{"compound": "palladium telluride PdTe2", "space_group": "Pa-3, #205", "method": "DFT-r2SCAN", "volume of the conventional unit cell [Å³]": 296.3, "number of formula units Z": 4}
{"compound": "barium yttrium niobium oxide Ba2YNbO6", "space_group": "Fm-3m, #225", "method": "RPBE", "volume of the conventional unit cell [Å³]": 633.2, "number of atoms in the cell": 40, "volume per atom [Å³]": 15.83}